First-principles data

We ran MACE-MPA-0 (machine-learned potential) on Fe3Ni (Fm-3m) and found that its cell volume is 188.6 Å³ and its number of formula units Z is 4.
When rhombohedral Co1 Pd1 (R-3m) is calculated with EAM (force field), the cell volume V (hexagonal axes, 6 atoms) is 79.26 Å³ and the volume per atom is 13.21 Å³.
We ran r2SCAN meta-GGA on Zr2Nb2SnGe (Cmcm) and found that its unit cell volume is 479.7 Å³ and its number of atoms in the cell is 24.
When AlB6As7 (R3) is calculated with PBEsol+D3, the volume of the unit cell (hexagonal axes, Z = 3) is 626.0 Å³.
We ran DFT (PBE) on cubic As1 In4 Sb3 (P-43m) and found that its unit cell volume is 277.9 Å³ and its number of formula units Z is 1.
When monoclinic Ca8 In2 Rh1 (C2/m) is calculated with r2SCAN meta-GGA, the conventional cell volume is 688.2 Å³, the number of formula units Z is 2 and the volume per atom is 31.28 Å³.
We ran DFT (PBEsol) on monoclinic Cl2 Co1 P2 Ti2 (Cm) and found that its conventional cell volume is 237.1 Å³ and its number of formula units Z is 2.
We ran DFT (PBEsol) on monoclinic Li1 Nb1 Se3 (C2/c) and found that its unit cell volume is 420.4 Å³, its number of atoms in the cell is 20 and its volume per atom is 21.02 Å³.
When cubic Hg3 Pb1 Te4 (P-43m) is calculated with PBEsol+D3(BJ), the cell volume V (8 atoms) is 289.8 Å³.
When tetragonal Hf2 In1 Ta1 (P4/mmm) is calculated with PET-OMat-S (machine-learned potential), the unit cell volume is 84.27 Å³ and the number of atoms in the cell is 4.
When rhombohedral As1 Ni1 O3 (R-3) is calculated with r²SCAN+U, the unit-cell volume (hexagonal axes, 30 atoms) is 342.9 Å³.
When hexagonal N5 Nb4 Ta1 (P-6m2) is calculated with DFT (PBEsol), the cell volume is 106.5 Å³, the number of atoms in the cell is 10 and the volume per atom is 10.65 Å³.